DFT results

Cu₂CdZrTe₄ [No. 111] was studied in r²SCAN, where its total spin moment equals 0.00 μB/formula unit.
Within AM05+U, GdBi₂O₄Cl [No. 123] (remark: other calculations of this phase find no net moment) is found to have a total spin moment of 7.00 μB/formula unit.
Within r²SCAN, Sr₂CuPdO₅ [No. 36] is found to have a total spin moment of 0.00 μB/formula unit.
Within r²SCAN+rVV10, Au₂HfS₃ [No. 12] is found to have a total spin moment of 0.00 μB/formula unit.
Li2CuRhF8 [Cmmm] was studied in r²SCAN+U, where its total spin moment equals 0.00 μB/formula unit.
RbCuF4 [P4/nmm] was studied in r²SCAN, where its total spin moment equals 0.00 μB/formula unit.
CuCdCr₄S₈ [No. 216] was studied in r²SCAN, where its total spin moment equals 11.00 μB/formula unit.
K₄RuO₄ [No. 87] was studied in r²SCAN, where its total spin moment equals 0.00 μB/formula unit.
Within r²SCAN, LiCu3SiSe4 [Pnma] is found to have a total spin moment of 0.00 μB/formula unit.
Within r²SCAN, Ti₃Ni₃Pt₂ [No. 47] is found to have a total spin moment of 1.74 μB/formula unit.
Within r²SCAN, Co₂VAl [No. 225] is found to have a total spin moment of 2.0 μB/formula unit.
KLi₂TlCl₄ [No. 97] was studied in r²SCAN+rVV10, where its total spin moment equals 0.00 μB/formula unit.
ZnSi2O5 [P21] was studied in r²SCAN, where its total spin moment equals 0.00 μB/formula unit.
Within r²SCAN, Mn3FeN [Pm-3m] is found to have a total spin moment of 0.00 μB/formula unit.
Within r²SCAN, RbNb₂MoRe₃Te₆ [No. 6] is found to have a total spin moment of 0.00 μB/formula unit.
AsI₃ (arsenic triiodide) [No. 173] was studied in r²SCAN+D4, where its total spin moment equals 0.00 μB/formula unit.